Calculated properties

Crystal; Space group; Case; Functional; Remark; Result; measured
trigonal Co₈NbMg₃; P3m1, trigonal; -; r2SCAN; -; volume 13.0 Å³/atom; -
cubic NiGe (nickel germanide); P2₁3, cubic; -; PET-MAD-S 1.6 (machine-learned potential); -; lowest optical phonon at the zone centre (negative if imaginary) 87.80 cm⁻¹; -
orthorhombic Cu₂SiTe₃; Imm2, orthorhombic; (100) surface, 8.4 Å film; r²SCAN+SOC; -; work function 4.90 eV; -
SrY2Ga6; P6/mmm; -; r2SCAN; -; "plasma frequency 3.71 eV; rms Fermi velocity 5.52 ×10⁵ m/s; resistivity times mean free path 21.4 ×10⁻¹⁶ Ω m²; lowest plasma frequency 3.70 eV; highest plasma frequency 3.72 eV; resistivity times mean free path along best axis 19.4 ×10⁻¹⁶ Ω m²"; -
NiRhP; P4/nmm; -; r2SCAN; -; "highest phonon frequency 479 cm-1; mean phonon frequency 233 cm-1; Debye temperature of the mean phonon frequency 446 K; widest phonon gap 39 cm-1; zero point energy 43.3 meV/atom; isochoric specific heat at 298 K 0.345 J/(g K)"; -
orthorhombic Ga₂Pt₅Sr; Immm, orthorhombic; -; r2SCAN; -; "mean Bader charge (Sr) 1.45 e; mean Bader charge (Pt) -0.59 e; mean Bader charge (Ga) 0.74 e"; -
orthorhombic FeMn₂O₅; Cmcm, orthorhombic; -; r²SCAN+U; -; bulk modulus 167 GPa; -
chalcopyrite copper gallium diselenide; -; -; PBEsol; -; energy of formation -0.46 eV/atom; formation enthalpy = -316.6 kJ/mol, or -0.8203 eV/atom
orthorhombic Cd₂BeO₃; Imm2, orthorhombic; -1.6% biaxial strain in the (001) plane; HSE06; -; lowest optical phonon at the zone centre (negative if imaginary) 66.67 cm⁻¹; -
trigonal Zn₃Co₄Mn₂; P-3m1, trigonal; -; r2SCAN; -; "states at the Fermi level per eV per atom of its element (Mn 3d) 0.43; states at the Fermi level per eV per atom of its element (Co 3d) 1.29; states at the Fermi level per eV per atom of its element (Zn 3d) 0.034"; -
hexagonal InScTe₂; P6₃/mmc, hexagonal; -; PBEsol; -; lowest optical phonon at the zone centre (negative if imaginary) 38.12 cm⁻¹; -
monoclinic SnZnCu₂SeTe₃; Cm, monoclinic; -; MACE-MPA-0 (machine-learned potential); -; "shear modulus (Hill average) 17.70 GPa; Young's modulus (Hill average) 46.97 GPa; Poisson's ratio (Hill average) 0.327; longitudinal speed of sound in a polycrystal 3.480 km/s; transverse speed of sound in a polycrystal 1.763 km/s; elastic Debye temperature 193.3 K"; -
Ca4P2O; I4/mmm; -; PBEsol+D3(BJ); -; volume 20.4 Å³/atom; -
tetragonal Ru₂MnSc; P4/mmm, tetragonal; -; r2SCAN; -; "interband ε2 (3 eV) 17; interband ε2 (5 eV) 14"; -
BaCaAuBi; F-43m; -; r²SCAN+rVV10; -; "rms displacement along one axis at 298 K (Ba) 0.133 Å; rms displacement along one axis at 298 K (Ca) 0.151 Å; rms displacement along one axis at 298 K (Au) 0.228 Å; rms displacement along one axis at 298 K (Bi) 0.128 Å"; -
SrCa3Te4; Cmmm; interstitial Ca, in the growth that favours it most; r²SCAN+rVV10 with HSE06 band edges; further charges may be stable; formation energy with Fermi level in mid gap 1.47 eV; -
orthorhombic Ba₂SiTe₅; Pnma, orthorhombic; -; r²SCAN+rVV10; -; band centre from the valence band top (filled shells, Te 5p) -3.06 eV; -
monoclinic Sn₆Au₅Ag; C2/m, monoclinic; -; r2SCAN; -; "field gradient Vzz (Ag) -4.23 ×10²¹ V/m²; field gradient's asymmetry (Ag) 0.09"; -
tetragonal Al₆PtY; P4/mmm, tetragonal; -; r2SCAN; -; "mean Bader basin volume (Y) 17.6 Å³; mean Bader basin volume (Pt) 38.4 Å³; mean Bader basin volume (Al) 15.1 Å³"; -
Ba4Bi2N; I4/mmm; -; r²SCAN+rVV10; -; "resistivity times mean free path along worst axis 243 ×10⁻¹⁶ Ω m²; spin polarisation of current -66 %"; -
MgPd6Au8; R-3; -; r2SCAN; -; resistivity times mean free path along worst axis 20.2 ×10⁻¹⁶ Ω m²; -
monoclinic Mn₂CoNa₂S₆; C2/m, monoclinic; -; r2SCAN; -; "magnetisation 0.40 T; spin polarisation at Fermi level 100 %"; -
tetragonal Fe₄CaP₂; P4₂/mnm, tetragonal; -; r2SCAN; -; net moment 1.51 μB/atom; -
4H-SiC; P63mc; Ge on Si's site next to Mg on Si's site; HSE06; -; "net spin moment (charge +1) 3 μB; net spin moment (charge 0) 2 μB; net spin moment (charge -1) 1 μB; net spin moment (charge -2) 0 μB"; -